Calculated properties

At the r2SCAN+rVV10 level, nickel vanadium sulfide (Ni₂VS₃) (space group P2₁/m) shows a theoretical band gap E_g of 0.00 eV.

According to DFT-r2SCAN, bismuth osmium selenide (BiOsSe) (space group P2₁/c) has a Bi-site V_zz of 89.7 ×10²¹ V/m², an asymmetry parameter η of the Bi EFG tensor of 0.15, a magnitude of the Bi quadrupole coupling constant of 915 MHz, a highest NQR transition frequency for Bi of 152 MHz, a Se-site V_zz of 5.32 ×10²¹ V/m² and an asymmetry parameter η of the Se EFG tensor of 0.50.

According to DFT-r2SCAN, indium gold antimonide (InAu₂Sb) (space group Pm) (+1.5% uniaxial strain along [010]) (remark: without LO-TO splitting) has an ω_max(Γ) of 141 1/cm.

At the r2SCAN+rVV10 level, ordered InTe₀.₅Se₀.₅ (space group P6̄m2) shows an energy separation ΔE to the next valence band of 0.42 eV.

At the DFT-r2SCAN level, L10 TiRh shows an intensity reflection coefficient at 450 nm of 50 %, an intensity reflection coefficient at 550 nm of 47 %, an intensity reflection coefficient at 633 nm of 54 % and an intensity reflection coefficient at 650 nm of 55 %.

According to r2SCAN+rVV10, C₁₃H₁₁NNiO₆ (space group P1̄) has an electron effective mass at 21° from the normal to the bc plane of 7.3 m₀, an electron m* at 7° relative to [11̄1̄] of 13 m₀ and an electron m* at 7° relative to [011̄] of 49 m₀.

At the DFT-r2SCAN level, the Ca-Pt-Sn compound Ca₂PtSn₂ (space group C2/m) shows an elastic modulus c46 of 3.9 GPa.

According to DFT-PBEsol, TiSiC₂ (space group P4̄m2) (+1% uniaxial strain along [001]) has a lowest zone-center optical phonon frequency (negative if imaginary) of 133.7 1/cm.

According to DFT-r2SCAN, the Mg-Ti-Zn compound Mg₂TiZn₃ (space group P4/mmm) has a density of states at the Fermi level of 0.40 per eV per atom.

According to DFT-HSE06, aluminum niobium vanadium oxide (AlNbVO₆) (space group P4₂nm) has a magnitude of the largest V magnetic moment within atomic spheres of 0.81 Bohr magnetons.

According to rSCAN, alpha-tungsten diphosphide has a DOS within ~0.4 eV of E_F of 0.296 states/eV per atom.

At the DFT-HSE06 level, the Ir_Mg defect in wurtzite magnesium telluride (space group P6₃mc) (6.25% Ir) shows a theoretical width of the largest electronic gap close to E_F of 1.673 eV, a theoretical energy gap between occupied and unoccupied states of 1.673 eV, a net spin magnetic moment per cell of 3 Bohr magnetons and a maximum site-projected spin moment of 1.700 Bohr magnetons. In experiments on undoped MgTe (β, wurtzite, P63mc), the band gap is 3.49 eV (direct).

According to DFT-r2SCAN, Y₃RhPt₂GaSn₂ (space group Amm2) has a Fermi-level DOS projected onto Y 4d orbitals (per eV per Y atom) of 0.54, a Fermi-level DOS projected onto Rh 4d orbitals (per eV per Rh atom) of 0.37, a Fermi-level DOS projected onto Pt 5d orbitals (per eV per Pt atom) of 0.16, a Fermi-level DOS projected onto Ga 4s orbitals (per eV per Ga atom) of 0.017, a Fermi-level DOS projected onto Ga 4p orbitals (per eV per Ga atom) of 0.46 and a Fermi-level DOS projected onto Sn 5s orbitals (per eV per Sn atom) of 0.015.

At the r2SCAN+rVV10 shifted to the HSE06 gap level, sodium cerium yttrium selenide (Na₂CeYSe₄) (space group P2/m) shows an energy at which direct absorption first reaches 1 per micrometre of 2.91 eV, a theoretical absorption onset energy minus bandgap of 0.18 eV, an energy at which direct absorption first reaches 10 per micrometre of 4.98 eV, an absorption coefficient at 589 nm from direct transitions of 0.00 per μm and a maximum theoretical PV efficiency for a 0.5-micrometer-thick absorber (direct absorption only) of 4.3 %.

At the DFT-r2SCAN level, Ag4Zn5 (space group I4/mmm) shows a λ_e-ph of 0.40, a partial λ of the lowest three phonon branches relative to λ_tot of 29 %, a superconducting transition temperature of 0.19 K, a T_c^aniso of 0.22 K, a McMillan T_c of 0.23 K and a critical temperature T_c estimated with the Allen–Dynes equation of 0.23 K.

At the r2SCAN+rVV10 level, C₃₈H₁₆Cl₈O₄S₄ (space group P1̄) shows a magnetisation μ_0M of 0.00 T.